First-principles data

Crystal & Symmetry & Theory & Total magnetic moment [μB per formula unit] \\
\hline
cubic Pd$_6$In$_2$B & Fm$\bar{3}$m & r²SCAN & 0.00 \\